Calculated properties

formula  symmetry  case  theory  remark  conduction-band effective mass [m₀]  experiment
AcLu3O6  Cm  -  hybrid DFT (HSE06)  -  0.53  -
AlCs3Te3  P2_1/c  -  r2SCAN+rVV10  -  0.95  -
CsSe2Ti  C2/c  -2% biaxial strain parallel to (100)  DFT (r2SCAN)  doubtful  1.95  -
C23H30O9  P1  -  r2SCAN+rVV10  -  48.00  -
AsBaHMg  P3m1  -  DFT (r2SCAN)  doubtful  0.38  -
Ni3O6Pt  R3  -  r2SCAN+rVV10  -  2.35  -
CdClMnO2  P2_1/m  -  r2SCAN+U  -  1.20  -
AlGaS3  Pnma  -  DFT (r2SCAN)  -  0.56  -
Al2Br2I6Mn  C2/m  -  r2SCAN+U+rVV10  -  2.50  -
O4SrTe  P2/c  -  DFT (r2SCAN)  -  0.58  -
wurtzite AlAs  P63mc  -  rSCAN  -  0.31  AlAs (zincblende, F-43m): electron mass 0.35 m_e (300 K)
ordered InTe0.5Se0.5  P6_3mc  2D sheet, 2-layer-thick film  rev-vdW-DF2  -  0.14  -
CdIn4P4S  R3m  -  r2SCAN+rVV10  -  0.10  -
aeschynite-type CrO6WY  -  -  r2SCAN+U  -  1.60  -
AgK2LiSeTe  I2_12_12_1  -  DFT (r2SCAN)  -  0.21  -
ordered BeCd0.5Hg0.5Te2  I-4  -  DFT-PBEsol  doubtful  0.15  -
C10H12Br4CuN2  C2/c  -  r2SCAN+rVV10  -  33.00  -
BiMnGeO5  C2/c  -  r2SCAN+U  -  2.30  -
KErIn2Br6  R3  -  r2SCAN+rVV10  -  1.20  -
Li2PaRb2S4  C2/m  -  r2SCAN+rVV10  -  6.70  -
KCoHfSe3  P21/m  -  DFT (r2SCAN)  -  0.64  -
NaMg2AlTe4  I-42m  -  DFT-PBEsol  -  0.18  -
C20H14F4O4  P-1  -  r2SCAN+rVV10  -  31.00  -
C12H12N2O2S2  P2_1/c  -  r2SCAN+rVV10  -  13.00  -